r2SCAN+rVV10 gives the (11-20) surface of trigonal RuMo5 [#164] a surface energy per unit area of 3.13 J m⁻².

DFT (r2SCAN) predicts that Ta2Nb3W2 [C2/m] has an imaginary part of the interband dielectric function at 0.5 eV of 116, an imaginary part of the interband dielectric function at 0.75 eV of 45, an imaginary part of the interband dielectric function at 1 eV of 25, an imaginary part of the interband dielectric function at 1.25 eV of 18, an imaginary part of the interband dielectric function at 1.5 eV of 17 and an imaginary part of the interband dielectric function at 2 eV of 21.